First-principles data

YAg$_4$Si$_2$ [Cmmm, no. 65] was studied in r²SCAN, where its elastic constant (C11) equals 152 GPa, its elastic constant (C12) equals 85.8 GPa, its elastic constant (C13) equals 73.8 GPa, its elastic constant (C22) equals 142 GPa, its elastic constant (C23) equals 87.9 GPa and its elastic constant (C33) equals 151 GPa. Within r²SCAN, Fe3CuSb12 [R-3] is found to have an elastic constant (C11) of 147 GPa, an elastic constant (C12) of 41.2 GPa, an elastic constant (C13) of 49.1 GPa, an elastic constant (C33) of 146 GPa, an elastic constant (C44) of 63.5 GPa and an elastic constant (C14) of -10.2 GPa.